{"formula": "ScIr2Ga7", "sg": "I4/mmm", "xc": "r²SCAN", "formation energy relative to the convex hull [meV/atom]": 49, "cohesive energy Ec [eV atom⁻¹]": 4.32, "D(EF) [per eV per atom]": 0.44, "γ_band [mJ/(mol K²)]": 10.4, "crystallographic density Dx [g cm⁻³]": 8.94, "ΔEf with SOC [eV atom⁻¹]": -0.498}
{"formula": "Hf2InB2", "sg": "Cmmm", "xc": "r²SCAN", "formation energy relative to the convex hull [meV/atom]": 112, "cohesive energy Ec [eV atom⁻¹]": 6.17, "D(EF) [per eV per atom]": 0.29, "γ_band [mJ/(mol K²)]": 3.40, "crystallographic density Dx [g cm⁻³]": 11.06, "ΔEf with SOC [eV atom⁻¹]": -0.672}